When a Na-on-Sr substitution in IrO₆Sr₂Ta (#12) is calculated with a hydrogen-like model (on r²SCAN's band mass) (remark: a hydrogen-like estimate), the acceptor transition level relative to the valence band maximum is 0.11 eV and the ionisation energy of the defect's deepest level with respect to the closer band edge is 0.11 eV.